Simulation summary

Formula & Symmetry & Case & Theory & Remark & Result \\
\hline
C18H9BBrF2N3 & P-1 & - & r²SCAN+rVV10 & - & average C Bader charge 0.16 e; average H Bader charge 0.10 e; average B Bader charge 2.43 e; average N Bader charge -1.45 e; average Br Bader charge -0.07 e; average F Bader charge -0.86 e \\
YZn$_4$ & I4/mmm, #139 & - & r²SCAN & - & unscreened intraband plasma energy 6.54 eV; minimum unscreened plasma energy over polarizations 6.47 eV; lowest volume plasmon energy E$_p$ 13.03 eV; localised surface plasmon Q factor (−ε$_1$/ε$_2$) for 633 nm light 1.0; solar absorptivity of the opaque material 32 %; luminous transmittance of a 10 nm thick film 46 % \\
Mg$_3$Mn$_2$O$_5$ & R$\bar{3}$m, #166 & double counting: following, bands: pbesol, kelvin: 600 & PBEsol+DMFT at 600 K with no U on the anions & - & magnetic-ion PDOS normalized to the total DOS at the poorer DMFT gap edge (0 when the gap is absent or determined by a wide band) 0.00 % \\
P2-type sodium cobalt oxide & - & shear strain of +4.5% between the [1$\bar{1}$00] and [0001] directions & r²SCAN & doubtful & hole effective mass (harmonic mean over directions) 3.928 mₑ \\
cubic antiperovskite Na$_3$OCl & - & oxygen antisite on the chlorine site, under the most favorable growth conditions for the defect & r²SCAN with HSE06 band edges & - & ΔE$_f$(q = 0) with the Fermi energy at the VBM 1.22 eV; ΔE$_f$(q = -1) with the Fermi energy at the VBM 2.62 eV \\
iron antimonate & I4$_1$/a, #88 & under 6 GPa & TASK & - & largest atomic spin magnetic moment 4.229 Bohr magnetons \\
Ni$_5$Rh$_6$Cu & Immm, #71 & - & r²SCAN + SOC & - & orbital magnetic moment of copper with spins along the b axis 0.004 Bohr magnetons \\
Immm Nb3B4(001) on Cmcm Nb2B3(010) & - & - & r²SCAN+rVV10 & - & W$_{sep}$ 6.89 J m⁻²; minimum interfacial distance 2.57 Å; contact potential difference -0.0565 eV \\
SrBe$_2$N$_2$ & I4/mcm, #140 & beryllium self-interstitial & r²SCAN with HSE06 band edges & further charges may be stable & ZPL for capture of a valence-band hole (initial charge state +1) 2.56 eV; reorganization energy for hole capture by the q = +1 defect 0.52 eV; ⟨ħω⟩ (h⁺ capture, initial q = +1) 73 meV; lower bound on the Huang–Rhys factor S for hole capture in charge state +1 7.0; classical barrier for nonradiative hole capture in charge state +1 2.03 eV; emission maximum assuming radiative hole capture by a center of charge +1 2.04 eV \\
In$_7$GaP$_7$Sb & Cm, #8 & neutral antimony antisite on the phosphorus site (site 5 of 7), 32 atoms per supercell & r²SCAN & - & calculated energy separation between the highest filled and lowest empty states 0.197 eV \\
Ti3Ni3GeSi2 & P-62m & - & r²SCAN & - & ε′(633 nm) 5.3; dielectric loss factor ε″ at 633 nm wavelength 20 \\
Ba$_2$PdPt$_4$As$_3$ & P$\bar{4}$m2, #115 & - & r²SCAN & - & ε′(633 nm) 1.3; dielectric loss factor ε″ at 633 nm wavelength 11 \\
C16H10N4O5 & C2/c & - & r²SCAN+rVV10 & - & mean Bader atomic volume of carbon 8.7 Å^3; mean Bader atomic volume of hydrogen 4.2 Å^3; mean Bader atomic volume of oxygen 16.2 Å^3; mean Bader atomic volume of nitrogen 13.3 Å^3 \\
Ba$_2$HfZrAu$_4$Ga$_4$ & Imm2, #44 & - & HSE & - & formation enthalpy -0.67 eV/atom \\
C$_{12}$H$_8$Cl$_2$N$_4$Pd & P2$_1$/c, #14 & - & r²SCAN+rVV10 & - & occupation n_1s per H atom 0.6; occupied H 1s band center relative to the valence band maximum -6.53 eV; occupation n_3p per Cl atom 5.5; occupied Cl 3p band center relative to the valence band maximum -2.12 eV \\
Sr$_3$Au$_4$Al$_2$ & C2/m, #12 & - & r²SCAN & - & stiffness coefficient c$_{11}$ 60.3 GPa; stiffness coefficient c$_{12}$ 45.8 GPa; stiffness coefficient c$_{13}$ 36.5 GPa; stiffness coefficient c$_{22}$ 96.1 GPa; stiffness coefficient c$_{23}$ 35.8 GPa; stiffness coefficient c$_{33}$ 83.6 GPa \\